Pd2HfIn in Fm-3m, #225 / r2SCAN / unit cell volume: 280.5 Å³ / number of formula units Z: 4
Co2Fe4Ni3 in C2/m, #12 / PBEsol / unit cell volume: 193.2 Å³ / number of formula units Z: 2
Ta2NbAsN2 in Amm2, #38 / r2SCAN+D3(BJ) / unit cell volume: 152.9 Å³ / number of formula units Z: 2
Sr3Ga2P4 in C2/c, #15 / r2SCAN / unit cell volume: 899.3 Å³ / number of atoms in the cell: 36
Mg7Be15Ga2Te24 in P1, #1 / HSEsol / unit cell volume (48 atoms): 1222 Å³
TaNb2Si2C5 in P3m1 / SevenNet-0 (machine-learned potential) / unit cell volume: 127.1 Å³ / number of formula units Z: 1
KPuCl5 in C2/c, #15 / r2SCAN+U / unit cell volume (28 atoms): 964.0 Å³
CuGeAsS in Pmn21, #31 / HSE06 / unit cell volume: 163.0 Å³ / number of formula units Z: 2
Hg2Be3Se5 in R3m / PBEsol / unit cell volume (hexagonal axes, 30 atoms): 638.6 Å³ / volume per atom: 21.29 Å³
Zn4NiAu in P4/mmm, #123 / MACE-MPA-0 (machine-learned potential) / unit cell volume: 85.46 Å³ / number of formula units Z: 1 / volume per atom: 14.24 Å³
Ca3Ti3Cu4 in Pmma, #51 / r2SCAN / unit cell volume: 1688 Å³ / number of atoms in the cell: 80
MnNiSi2 in P21, #4 / r2SCAN / unit cell volume: 90.08 Å³ / number of formula units Z: 2